Simulation summary

- C$_3$Sb$_5$As (No. 147): r²SCAN+rVV10 unit-cell volume 1629 Å³, number of formula units Z 8
- AgAlTe$_2$ (No. 122): DFT-LDA unit-cell volume (16 atoms) 463.4 Å³, volume per atom 28.96 Å³
- molybdomenite (PbSeO$_3$): vdW-DF3-opt2 unit-cell volume (10 atoms) 158.6 Å³
- CaGeF$_6$ (No. 225): SevenNet-l3i5+D3(BJ) (machine-learned potential) unit-cell volume (Z = 4) 543.7 Å³
- GeSnSSe (No. 160): PET-MAD-S 1.6 (machine-learned potential) (remark: doubtful: it relaxed to a cell whose proportions differ from the given one's by over 8%) unit-cell volume (hexagonal axes, 12 atoms) 301.7 Å³
- Ni$_2$InAs (No. 31): r²SCAN unit-cell volume 119.6 Å³, number of atoms in the cell 8
- PdLi$_8$ (No. 139): GGA-PBEsol unit-cell volume (18 atoms) 307.3 Å³
- wurtzite ZnS: GGA-PBE unit-cell volume (4 atoms) 81.11 Å³